First-principles data

1. amorphous Ti<sub>0.55</sub>Ta<sub>0.45</sub>O<sub>2.23</sub>: r2SCAN+rVV10 (remark: a learned potential made the glass; this method failed its lab check; its conductivities tend to be low) Allen-Feldman thermal conductivity at room temperature 0.845 W/(m·K), D<sub>th</sub> at room temperature 0.350 mm²/s
2. AuSbTe<sub>3</sub> [P-1]: r2SCAN+rVV10 ρ<sub>calc</sub> 8.07 g cm⁻³, decomposition energy (negative if stable) 24 meV per atom, cohesive energy (E<sub>coh</sub>) 2.90 eV atom⁻¹, density of states at the Fermi energy 0.25 per eV per atom
3. PbLi<sub>2</sub>GeS<sub>4</sub> [I-42m]: r²SCAN distance between the nearest germanium and sulfur atoms 2.22 Å, distance between the nearest lithium and sulfur atoms 2.46 Å, distance between the nearest lead and sulfur atoms 3.07 Å
4. SrIrGa3 [Cmcm]: r²SCAN reflectivity at 450 nm 50 %, reflectivity at 550 nm 58 %, reflectivity at 633 nm 61 %, reflectivity at 650 nm 60 %
5. Bi<sub>2</sub>Sn<sub>2</sub>Au<sub>3</sub> [C2/m]: r2SCAN+rVV10 ε′(633 nm) -19, imaginary part of the dielectric constant at a wavelength of 633 nm 26
6. Hf<sub>2</sub>Mg [P6<sub>3</sub>/mmc]: r²SCAN E<sub>form</sub> 0.09 eV atom⁻¹
7. InRu<sub>2</sub>Sc<sub>8</sub> [Imm2]: r²SCAN bulk modulus B<sub>0</sub> 81 GPa
8. potassium tetrachloropalladate(II) (K<sub>2</sub>PdCl<sub>4</sub>) [P4/mmm]: r2SCAN+rVV10 and r2SCAN α<sub>e</sub> 4.15, electron polaron binding energy E<sub>p</sub> 93 meV, Fröhlich electron-phonon coupling parameter for holes 7.51, mean LO phonon frequency ω<sub>LO</sub> 21 meV
9. ZnCuF<sub>5</sub> [C2/c]: r²SCAN B/G 2.88, longitudinal elastic wave velocity (v<sub>l</sub>) 5.24 km/s, transverse sound velocity 2.55 km/s, average sound velocity 2.87 km/s, T<sub>Debye</sub> 376 K, glass limit of κ<sub>lat</sub> 1.1 W/(m·K)
10. NbBiBa<sub>2</sub>O<sub>6</sub> [R-3], -2% biaxial strain parallel to (0001): r2SCAN+D3(BJ)-ATM E<sub>strained</sub> − E<sub>unstrained</sub> 9.129 meV per atom, average in-plane stress (tensile positive) -4.610 GPa
11. Sc<sub>2</sub>Y<sub>4</sub>La [P1]: r²SCAN magnetic moment per atom 0.00 μ_B/atom
12. ZnFe<sub>3</sub>Sb<sub>12</sub> [R-3]: r²SCAN V<sub>zz</sub>(Fe) -4.62 ×10²¹ V/m², (V<sub>xx</sub> − V<sub>yy</sub>)/V<sub>zz</sub> at the Fe site 0.66, V<sub>zz</sub>(Zn) 0.30 ×10²¹ V/m², (V<sub>xx</sub> − V<sub>yy</sub>)/V<sub>zz</sub> at the Zn site 0.00, Zn quadrupolar coupling constant C<sub>Q</sub> (absolute value) 0.882 MHz, highest nuclear quadrupole resonance frequency of zinc 0.264 MHz
13. SnAg<sub>2</sub>Te<sub>3</sub> [Imm2], 119Sn Mössbauer spectroscopy: r2SCAN+rVV10 Sn isomer shift δ (vs. CaSnO<sub>3</sub> or SnO<sub>2</sub>) 2.08 mm/s, quadrupole splitting ΔE<sub>Q</sub> of Sn 0.89 mm/s, V<sub>zz</sub>(Sn) -10.2 ×10²¹ V/m², (V<sub>xx</sub> − V<sub>yy</sub>)/V<sub>zz</sub> at the Sn site 0.59
14. Ni<sub>4</sub>TiP<sub>2</sub> [P4<sub>2</sub>/mnm]: r²SCAN V<sub>zz</sub>(Ti) -2.71 ×10²¹ V/m², (V<sub>xx</sub> − V<sub>yy</sub>)/V<sub>zz</sub> at the Ti site 0.61, Ti quadrupolar coupling constant C<sub>Q</sub> (absolute value) 16.2 MHz, highest nuclear quadrupole resonance frequency of titanium 3.33 MHz, V<sub>zz</sub>(Ni) -2.78 ×10²¹ V/m², (V<sub>xx</sub> − V<sub>yy</sub>)/V<sub>zz</sub> at the Ni site 0.54
15. P<sub>4</sub>Te<sub>3</sub> [R-3m], under 1.5 GPa pressure: rVV10 (remark: without LO-TO splitting) ω<sub>max</sub>(Γ) 318 cm^-1
16. Cu<sub>2</sub>Pt<sub>2</sub>Ni<sub>3</sub> [C2/m]: r²SCAN magnetic moment per atom 0.37 μ_B/atom
17. AlBiO<sub>3</sub> [R-3c]: r²SCAN calculated band-gap energy 2.98 eV
18. Au<sub>2</sub>MgCa<sub>2</sub> [C2/m]: r²SCAN L* value 89, a* (CIELAB colour) -1, colour coordinate b* 6, chroma C* 6
19. hafnium carbonate (Hf(CO<sub>3</sub>)<sub>2</sub>) [I-42d]: r2SCAN+rVV10 E<sub>form</sub> -2.10 eV atom⁻¹
20. Ag<sub>5</sub>LaBa<sub>2</sub>Se<sub>6</sub> [C2/m]: r2SCAN with spin–orbit coupling intrinsic electrical conductivity divided by the relaxation time at 900 K 0.00049 ×10¹⁸ per Ω m s
21. YMg2Pd [Cmcm]: r²SCAN volume-normalised absorption cross-section of a small spherical particle in water over 400–700 nm 25 μm²/μm³, volume-normalised absorption cross-section of a small spherical particle in water over 700–1350 nm 4.9 μm²/μm³
22. Al2SbAs [I-42d]: r2SCAN with spin–orbit coupling undoped thermopower at 900 K with ∇T along a -236 μV K⁻¹, intrinsic Seebeck coefficient along the c axis at 900 K -121 μV K⁻¹
23. Nb<sub>2</sub>SnBaO<sub>8</sub>(100) surface [C2/m], 13.5 Å thick: vdW-DF3-opt2 calculated E<sub>g</sub> (direct) 1.695 eV
24. TbHg (110)/LiNbO<sub>2</sub> (0001), coincidence cell 2: r2SCAN+rVV10 (remark: this method failed a lab check: work of separation) work of separation 1.26 J/m^2
25. Si2N2O [Cmc21], B on Si's site next to F on O's site: HSE06 (remark: B_Si–F_O(-2) is lower with its parts further apart; the host may rearrange around B_Si–F_O(-2)) E<sub>bind</sub> ((B<sub>Si</sub>-F<sub>O</sub>)′′ formed from B<sub>Si</sub>′ + F<sub>O</sub>′, > 0 is attractive) -1.47 eV
26. BaAg2Pb2 [I4/mmm]: r2SCAN-L electronic DOS in a window of about ±0.2 eV centered on the Fermi energy 0.396 states/eV per atom
27. PtRh<sub>3</sub>B<sub>2</sub> [Pm]: r²SCAN cell volume per atom 12.2 A^3/atom
28. Fe<sub>6</sub>Ta<sub>3</sub>ZrHf<sub>2</sub> [Cmmm]: optB88-vdW (remark: doubtful: it includes the strain energy of another functional's geometry) E<sub>form</sub> -0.28 eV atom⁻¹
29. MgNiB<sub>2</sub>O<sub>6</sub>(2-1-16) surface [R-3], NSP calculation: r2SCAN+U surface energy γ 1.47 J/m^2
30. MnCu<sub>3</sub>Se<sub>2</sub>S<sub>2</sub> [Cmm2]: r²SCAN square root of the a-axis mean-square displacement of Cu at 298 K 0.124 Å, Cu rms displacement from equilibrium along b, ⟨u_b²⟩^(1/2), at 298 K 0.127 Å, root mean square atomic displacement (Cu, ∥ c, 298 K) 0.126 Å, square root of the a-axis mean-square displacement of Mn at 298 K 0.095 Å, Mn rms displacement from equilibrium along b, ⟨u_b²⟩^(1/2), at 298 K 0.097 Å, root mean square atomic displacement (Mn, ∥ c, 298 K) 0.096 Å
31. Y<sub>2</sub>MoO<sub>7</sub> [P2<sub>1</sub>/c], NSP calculation: r2SCAN+rVV10 cell volume per atom 12.1 A^3/atom
32. TaHfB<sub>4</sub> [Immm]: PBEsol lowest optical-branch frequency at the BZ center (negative for an imaginary mode) 155.6 cm^-1, electron-phonon mass enhancement parameter λ 0.359, electronic mean free path at room temperature 15.22 nm